Ta2Be [I4/mcm]
functional: r2SCAN meta-GGA
C11: 329 GPa
C12: 128 GPa
C13: 127 GPa
C33: 352 GPa
C44: 152 GPa
C66: 141 GPa

CaMgCoF6 [P-31c]
functional: r2SCAN+U
C11: 139 GPa
C12: 68.3 GPa
C13: 64.4 GPa
C33: 91.6 GPa
C44: 48.9 GPa
C15: 10.7 GPa

Cu2AlS3 [Cc]
functional: r2SCAN meta-GGA
C44: 21.4 GPa
C55: 28.0 GPa
C66: 36.2 GPa
C15: 11.2 GPa
C25: -12.6 GPa
C35: -2.9 GPa

Ca3Be2TiSi2As6O20 [P-3c1]
functional: r2SCAN meta-GGA
C11: 139 GPa
C12: 25.3 GPa
C13: 41.8 GPa
C33: 101 GPa
C44: 29.8 GPa
C14: 3.6 GPa

Sc2W2C3 [C2/m]
functional: r2SCAN meta-GGA
C11: 301 GPa
C12: 84.4 GPa
C13: 156 GPa
C22: 346 GPa
C23: 84.4 GPa
C33: 447 GPa

LaMg11Ag [C2/m]
functional: r2SCAN meta-GGA
C11: 85.3 GPa
C12: 19.6 GPa
C13: 21.3 GPa
C22: 83.5 GPa
C23: 29.3 GPa
C33: 81.8 GPa

La4Bi2PN2 [C2/m]
functional: r2SCAN+rVV10
C46: -2.4 GPa

LaRhSbO6 [P312]
functional: r2SCAN meta-GGA
C11: 251 GPa
C12: 133 GPa
C13: 102 GPa
C33: 169 GPa
C44: 57.2 GPa
C15: 20.2 GPa

CrB-type ScGa
functional: r2SCAN meta-GGA
C11: 118 GPa
C12: 47.0 GPa
C13: 68.5 GPa
C22: 180 GPa
C23: 42.3 GPa
C33: 136 GPa

FePtInO6 [P42nm]
functional: r2SCAN+U
C11: 200 GPa
C12: 171 GPa
C13: 141 GPa
C33: 362 GPa
C44: 79.9 GPa
C66: 131 GPa

AgOF2 [C2]
functional: r2SCAN+rVV10
C11: 12.0 GPa
C12: 11.5 GPa
C13: 7.9 GPa
C22: 37.9 GPa
C23: 21.5 GPa
C33: 65.7 GPa

cobalt digermanide [Pnnm]
functional: r2SCAN meta-GGA
C11: 150 GPa
C12: 92.4 GPa
C13: 90.4 GPa
C22: 269 GPa
C23: 56.2 GPa
C33: 130 GPa

HfTa2C2 [Immm]
functional: r2SCAN meta-GGA
C44: 87.5 GPa
C55: 177 GPa
C66: 138 GPa

CrAlSi [Fdd2]
functional: r2SCAN meta-GGA
C11: 360 GPa
C12: 110 GPa
C13: 42.5 GPa
C22: 413 GPa
C23: 54.7 GPa
C33: 333 GPa

ordered Ca3SbAs0.5P0.5 [P21/c]
functional: r2SCAN+rVV10
C11: 62.7 GPa
C12: 33.5 GPa
C13: 24.4 GPa
C22: 77.5 GPa
C23: 27.2 GPa
C33: 65.2 GPa

PrAu2In [Fm-3m]
functional: r2SCAN meta-GGA
C11: 112 GPa
C12: 79.1 GPa
C44: 16.7 GPa

C12H20N12Na2NiO18 [P-1]
functional: r2SCAN+rVV10
C44: 30.9 GPa
C55: 18.1 GPa
C66: 9.9 GPa
C14: 0.4 GPa
C15: 0.4 GPa
C16: 1.7 GPa

La3VO5(OH)3 [P21/m]
functional: r2SCAN+U
C46: 3.0 GPa

Ca2InIrO6 [P21/c]
functional: r2SCAN meta-GGA
C44: 74.1 GPa
C55: 56.1 GPa
C66: 76.1 GPa
C15: -6.7 GPa
C25: 4.1 GPa
C35: 2.9 GPa

La2ZnSi3 [Fmmm]
functional: r2SCAN meta-GGA
C11: 186 GPa
C12: 51.5 GPa
C13: 47.9 GPa
C22: 128 GPa
C23: 49.8 GPa
C33: 191 GPa

Ba4CaMn2MoO12 [R3m]
functional: r2SCAN+U and HSE06
C11: 175 GPa
C12: 65.8 GPa
C13: 58.6 GPa
C33: 192 GPa
C44: 8.7 GPa
C14: -4.8 GPa

PtZn2Al [P63/mmc]
functional: r2SCAN meta-GGA
C11: 236 GPa
C12: 115 GPa
C13: 82.7 GPa
C33: 206 GPa
C44: 42.6 GPa

beta-sodium vanadium oxyphosphate
functional: r2SCAN+U
C11: 103 GPa
C12: 57.1 GPa
C13: 77.4 GPa
C22: 270 GPa
C23: 72.4 GPa
C33: 173 GPa

Sr3Tl5 [Cmcm]
functional: r2SCAN meta-GGA
C44: 2.1 GPa
C55: 21.6 GPa
C66: 13.3 GPa

BaCu(SeO3)2 [P21/c]
functional: r2SCAN meta-GGA
C46: 4.3 GPa

Cu5Si [Amm2]
functional: r2SCAN meta-GGA
C44: 56.9 GPa
C55: 27.6 GPa
C66: 61.2 GPa

Mg3Zn2Ga2 [Immm]
functional: r2SCAN meta-GGA
C44: 47.9 GPa
C55: 16.9 GPa
C66: 23.7 GPa

PrRuSn [Pnma]
functional: r2SCAN meta-GGA
C11: 137 GPa
C12: 69.8 GPa
C13: 85.0 GPa
C22: 178 GPa
C23: 70.3 GPa
C33: 141 GPa

Ca7MgZn2 [I4/mmm]
functional: r2SCAN meta-GGA
C11: 32.1 GPa
C12: 24.5 GPa
C13: 13.9 GPa
C33: 41.4 GPa
C44: 11.8 GPa
C66: 22.9 GPa

La4PtIn12 [Im-3m]
functional: r2SCAN meta-GGA
C11: 115 GPa
C12: 37.7 GPa
C44: 42.5 GPa

Ba2CuSb2 [C2/m]
functional: r2SCAN+rVV10
C46: 3.9 GPa

Sr5As4 [Cmce]
functional: r2SCAN+rVV10
C44: 21.3 GPa
C55: 32.2 GPa
C66: 15.6 GPa